We ran r2SCAN+D4 on zinc sulfide in Pnma, orthorhombic and found that its unit cell volume (8 atoms) is 164.4 Å³ and its volume per atom is 20.55 Å³.

We ran PBEsol on Cd2AsCl in R3m and found that its unit cell volume (hexagonal axes) is 345.3 Å³, its number of formula units Z is 3 and its volume per atom is 28.78 Å³.